Calculated properties

ZrNiRhCu in Pmmm by r²SCAN -> Zr-4d N(EF) per eV per Zr atom 0.37, Ni-3d N(EF) per eV per Ni atom 0.14, Rh-4d N(EF) per eV per Rh atom 0.055, Cu-3d N(EF) per eV per Cu atom 0.090
CrNiRuGa in F-43m by r²SCAN -> Cr-3d N(EF) per eV per Cr atom 0.86, Ni-3d N(EF) per eV per Ni atom 0.12, Ru-4d N(EF) per eV per Ru atom 0.69, Ga-4s N(EF) per eV per Ga atom 0.024, Ga-4p N(EF) per eV per Ga atom 0.11
Lu2CoAl3 in P63/mmc by r²SCAN -> Lu-5d N(EF) per eV per Lu atom 0.58, Lu-4f N(EF) per eV per Lu atom 0.002, Co-3d N(EF) per eV per Co atom 0.55, Al-3p N(EF) per eV per Al atom 0.16
Zr4GeTe5 in C2/m by r²SCAN+rVV10 -> Zr-4d N(EF) per eV per Zr atom 0.72, Ge-4s N(EF) per eV per Ge atom 0.006, Ge-4p N(EF) per eV per Ge atom 0.072, Te-5s N(EF) per eV per Te atom 0.003, Te-5p N(EF) per eV per Te atom 0.18